Within HSE06, AgO₃Te [P2₁/c, No. 14] is found to have a calculated band gap of 3.02 eV.
Within r2SCAN, Ba₃Ga₉Zn₂ [Immm, No. 71] is found to have a width of hyperbolic range of 0.00 eV and a mean interband ε2 from 800 to 2500 nm of 45.